Calculated properties

1. VSi2 in Ccce, spin-orbit: if heavy: r2SCAN ω_ln 32.9 meV, r2SCAN London penetration depth λ_L in the clean limit, including any SOC correction 98 nm, r2SCAN superconducting coherence length in the clean limit, including any spin-orbit correction 568 nm, λ⟨ω²⟩ (r2SCAN, with any SOC correction) 499 meV²
2. ZrPt₆Ga in P4/mmm: r2SCAN ω_ln 10.0 meV, λ⟨ω²⟩ (r2SCAN) 44 meV²